DFT results

Compound & Space group & Theory & Other spins edge below the valence band top [eV] & Other spins edge above the conduction band bottom [eV] \\
\hline
Cl5K2U & No. 62 & r2SCAN+U & 2.93 & 0.67 \\
C28H28N2NiO2S4 & No. 2 & r2SCAN+rVV10 & 0.80 & 0.03 \\
EuGeLi2O2S2 & No. 5 & r2SCAN & 2.97 & 0.21 \\
C2H14CuF8N2O4V2 & No. 2 & r2SCAN+U+rVV10 & 1.47 & 2.31 \\
CrF8In2 & No. 12 & r2SCAN+U & 4.89 & 0.17 \\
orthorhombic Mn3O8V2 & - & r2SCAN+U & 0.29 & 0.09 \\
CdCl8Li2Pu & No. 10 & r2SCAN+U & 0.12 & 1.06 \\
Li11Nb12O36 & P1 & r2SCAN & 0.13 & 2.51 \\